First-principles data

Crystal; Space group; Functional; Result; observed
BaSrMgAsP; Cmc21; HSE06 with spin–orbit coupling; undoped Seebeck coefficient with scattering by density of states (900 K) -726 μV/K; -
triclinic C4H10BaN8O6; P-1, triclinic; r2SCAN+rVV10; "elastic constant (C24) -2.6 GPa; elastic constant (C25) 4.4 GPa; elastic constant (C26) -14.9 GPa; elastic constant (C34) -0.1 GPa; elastic constant (C35) 18.1 GPa; elastic constant (C36) 2.2 GPa"; -
pyrargyrite (silver orthothioantimonite); -; r2SCAN+rVV10; "gap slope with pressure -110 meV/GPa; theoretical gap slope with log volume 3.92 eV; theoretical least direct gap slope with log volume 4.00 eV; hydrostatic bulk modulus 35.6 GPa"; -
tetragonal NaAlO2 (sodium aluminum dioxide); I-42d, tetragonal; RPA@r2SCAN; energy of formation -2.89 eV per atom; NaAlO2 (Pna21): formation enthalpy = -1133 kJ/mol (298 K)
rhombohedral Ag1 In4 Pt2; R-3m, rhombohedral; r²SCAN; "unscreened plasma energy of free electrons 6.09 eV; least unscreened plasma energy over polarisations 4.69 eV; lowest plasmon 11.26 eV; plasmonic quality −ε1/ε2 at 633 nm 0.93; sunlight absorbed by an opaque piece 28 %; daylight through a 10 nm film 36 %"; -
cubic C4 Hf3 Zr1; Pm-3m, cubic; r²SCAN; bulk modulus 242 GPa; -
rhombohedral B2 Ba1 Hf1 O6; R-3c, rhombohedral; r²SCAN; "density 5.53 g/cm³; energy above competing phases -40 meV/atom; cohesive energy 6.99 eV/atom"; -
orthorhombic Ca1 S4 Sn2; Pnma, orthorhombic; r2SCAN+rVV10 shifted to the HSE06 gap; "refractive index at 589 nm (along a) 2.86; refractive index at 589 nm (along b) 2.83; refractive index at 589 nm (along c) 2.96"; -
LiLa2RuO6; P21/c; r2SCAN+rVV10; "shear modulus 62 GPa; Young's modulus 157 GPa"; -
orthorhombic Ge2 Ta3 Zr1; Fmm2, orthorhombic; GGA-PBEsol; "density of states within about 0.2 eV of the Fermi level 0.565 states/eV per atom; shear modulus (Hill average) 109.4 GPa; Young's modulus (Hill average) 275.6 GPa; Drude plasma energy (mean over directions) 3.732 eV; resistivity times mean free path, ρλ (mean over directions) 15.18 10⁻¹⁶ Ω m²; Poisson's ratio (Hill average) 0.260"; -
monoclinic Ag2 Al1 Ca1 F8; P2/m, monoclinic; r²SCAN; "energy above hull 66 meV/atom; cohesive energy 4.36 eV/atom; density 4.29 g/cm³"; -
rhombohedral Tm2 Zn17; R-3m, rhombohedral; GGA-PBEsol; resistivity at 300 K 17.7 μΩ cm; -